| Compound | Symmetry | Method | Result |
|---|---|---|---|
| MnSbF9 | P-3 | r2SCAN+rVV10 | conventional cell volume 274.8 Å³; number of formula units Z 2 |
| ZrNi₂Si₂ | I4/mmm | MACE-MPA-0 (machine-learned potential) | conventional cell volume 137.5 Å³; number of atoms in the cell 10 |